Calculated properties

UFeGa (P6̄2m); PET-OMat-S (machine-learned potential); cell volume V: 147.9 Å³; number of atoms in the cell: 9
Pt3Cd (Pm-3m); DFT-PBEsol; cell volume V (4 atoms): 62.93 Å³
Mg2Cd2TeS3 (Pm); DFT-PBEsol (remark: doubtful: it relaxed to a cell whose proportions differ from the given one's by over 8%); cell volume V: 212.9 Å³; number of formula units Z: 1
AsSBr (P6₃mc); PBEsol+D3(BJ); cell volume V (6 atoms): 133.5 Å³; volume per atom: 22.25 Å³
ScAlN₂ (Cm); PET-OMAD-S (machine-learned potential) (remark: doubtful: it relaxed to a cell whose proportions differ from the given one's by over 8%); cell volume V: 281.0 Å³; number of formula units Z: 6; volume per atom: 11.71 Å³
SrIn8 (I4/mmm); PET-OMAD-S (machine-learned potential) (remark: doubtful: it relaxed to a cell whose proportions differ from the given one's by over 8%); cell volume V (18 atoms): 477.2 Å³
CaRh₃Ge₂ (P6/mmm); DFT-HSE06; cell volume V: 101.9 Å³; number of atoms in the cell: 6
Y₃LuB₄ (Cm); DFT-r2SCAN; cell volume V: 288.0 Å³; number of atoms in the cell: 16; volume per atom: 18.00 Å³
RbMn₂Zn₂As₃ (P4mm); DFT-HSE06; cell volume V: 188.4 Å³; number of formula units Z: 1
double perovskite Ba₂ScSbO₆; B3PW91; cell volume V: 557.0 Å³; number of formula units Z: 4
SnPt₂S₃Se₃ (P3m1); r2SCAN+D3(BJ)-ATM; cell volume V: 194.5 Å³; number of atoms in the cell: 9
CsOsNO₃ (Pnma); DFT-HSE06; cell volume V (Z = 4): 524.1 Å³
Ga₂Al₃PBi₄ (R3m); DFT-r2SCAN; cell volume V (hexagonal axes): 886.8 Å³; number of formula units Z: 3
Zn₃MoN₄ (Pmc2₁); DFT-r2SCAN; cell volume V (Z = 2): 199.7 Å³
Hf₂ZnN (P6₃/mmc); rev-vdW-DF2; cell volume V: 124.0 Å³; number of formula units Z: 2
NbRuAl (P-6m2); PET-OMAD-S (machine-learned potential); cell volume V (3 atoms): 45.70 Å³; volume per atom: 15.23 Å³
In2HfSe3 (P21/m); rev-vdW-DF2; cell volume V (Z = 2): 329.2 Å³
SrIn₂As₂ (P6₃/mmc); SCAN; cell volume V (Z = 2): 282.5 Å³; volume per atom: 28.25 Å³
ScTa3Ru4 (P4/mmm); DFT-r2SCAN; cell volume V: 125.9 Å³; number of atoms in the cell: 8; volume per atom: 15.74 Å³
α-LiSiNO; PET-OMAD-S (machine-learned potential); cell volume V (Z = 4): 157.3 Å³
RbPbCl₃ (R3̄); DFT-r2SCAN; cell volume V (hexagonal axes): 1093 Å³; number of atoms in the cell: 30; volume per atom: 36.44 Å³
cubic perovskite SrTiO₃; PBE+D3; cell volume V (5 atoms): 59.75 Å³
CsTcF₅ (Pmc2₁); DFT-r2SCAN; cell volume V: 520.0 Å³; number of formula units Z: 4
Ti₅NbC₅ (C2/m); DFT-r2SCAN; cell volume V: 247.9 Å³; number of atoms in the cell: 22; volume per atom: 11.27 Å³
half-Heusler LuNiSb; DFT-PBEsol; cell volume V (12 atoms): 235.6 Å³
Nb2ReZn (P4/mmm); MS0; cell volume V (Z = 1): 63.56 Å³
Li₂NdCuOSeS (P4/nmm); r2SCAN+rVV10; cell volume V: 230.2 Å³; number of formula units Z: 2
YBiAl₂O₆ (I4̄2m); MACE-MPA-0+D3(BJ) (machine-learned potential); cell volume V: 211.0 Å³; number of formula units Z: 2
Nb₂S₅ (I4/mmm); GFN1-xTB (tight binding); cell volume V (Z = 2): 455.7 Å³; volume per atom: 32.55 Å³
Ba₄Sc₃O₁₀ (I4/mmm); DFT-r2SCAN; cell volume V: 524.3 Å³; number of formula units Z: 2
Nb₈Cr (I4/mmm); DFT (LDA); cell volume V (Z = 2): 296.0 Å³
W₅Al₂C₃ (R3̄m); DFT-PBEsol; cell volume V (hexagonal axes): 379.8 Å³; number of formula units Z: 3; volume per atom: 12.66 Å³